Simulation summary

## MgAu2Zn6 (C2/m, no. 12)
r2SCAN results
G: 23.2 GPa
Young's modulus E: 64.0 GPa
lateral contraction ratio ν: 0.38
D_calc: 9.36 g/cm^3
bulk modulus B: 81.8 GPa
universal anisotropy: 3.2

## Sb2S3 (P21/m, no. 11), nanosheet, 2-layer
rVV10 results
cleavage energy Ecl: 0.44 J/m2

## olivine-type Li2ZnI4
HSE06 results
calculated lowest direct bandgap: 4.36 eV
calculated electronic band gap Eg with SOC included: 3.93 eV
calculated SOC-corrected minimum direct gap: 3.99 eV

## BeHgZnTe3 (Imm2)
revPBE0 results
remark: without LO-TO splitting
ω_max(Γ): 444 1/cm

## Np2H2SeS (P-3m1, no. 164)
r2SCAN results
max. atomic-sphere spin moment ms: 3.28 μ_B

## AgMgVO4 (Pnma, no. 62)
r2SCAN results
G: 42.5 GPa
Young's modulus E: 113 GPa
lateral contraction ratio ν: 0.32
D_calc: 4.90 g/cm^3
bulk modulus B: 106 GPa
universal anisotropy: 0.26

## HfGe2(010) (Cmcm)/CoAsS(010) (Pca21) interface
r²SCAN+rVV10 with HSE06 band edges results
remark: this method failed a lab check: a barrier's change between two metals on one substrate
Schottky barrier height for electrons: 0.645 eV
Schottky barrier height for holes: 1.14 eV

## Hg3BeTe4 (P-43m, no. 215)
r²SCAN+rVV10 results
G: 17.2 GPa
Young's modulus E: 46.1 GPa
lateral contraction ratio ν: 0.34
D_calc: 7.46 g/cm^3
bulk modulus B: 47.1 GPa
universal anisotropy: 0.84

## Co2B(101) (I4/mcm) on top of BAs(110) (F-43m)
r²SCAN+rVV10 results
minimum atom–atom distance between film and substrate: 2.00 Å
interface dipole Δ: -0.39 eV

## Zr6AuSn (Pm-3, no. 200)
HSE12 results
electronic DOS in a window of about ±0.4 eV centered on the Fermi energy: 0.545 states/eV per atom

## Li4CrPaO6 (C2, no. 5)
r²SCAN+U results
electron effective mass mn* (density of states): 17 mₑ
CB effective density of states at 300 K: 1.7e+21 cm^-3
separation between the lowest conduction band and the next one of the same spin: 0.01 eV
hole effective mass: 15 mₑ
density of states effective mass of holes: 13 mₑ
NV (300 K): 1.1e+21 cm^-3

## B2 NiMn (Pm-3m, no. 221), +1.5% uniaxial deformation along [001]
rMS-RPBEl results
net spin moment: 2.36 μ_B/atom

## MgAu14Zn (P4/mmm, no. 123)
r2SCAN results
real part of the dielectric function at 633 nm: -13
imaginary permittivity ε″ at 633 nm: 3.8

## Sc11Nb3O24 (P1, no. 1), v_Nb defect, Wyckoff site 1a, x = 0.39, y = 0.68, z = 0.84
r²SCAN with HSE06 band edges results
number of unpaired electrons (q = +3): 2
number of unpaired electrons (q = +1): 0.00
number of unpaired electrons (q = 0): 1
number of unpaired electrons (q = -1): 0.00
number of unpaired electrons (q = -5): 0.00

## 3R-MoTe2, +1.5% (0001) biaxial strain
B3LYP results
calculated bandgap: 1.49 eV
measured: unstrained MoTe2 (2H): band gap = 1.0 eV (indirect)

## YCu3Ga4 (P4/mmm, no. 123)
r2SCAN results
bare intraband plasma frequency ħω_p: 6.68 eV
lowest bare plasma energy over all polarisations: 4.72 eV
ħω of the lowest plasmon: 14.04 eV
negative of the ratio of the real to the imaginary part of the permittivity at 633 nm: 0.34
αs (opaque sample): 30 %
daylight transmission at 10 nm thickness: 24 %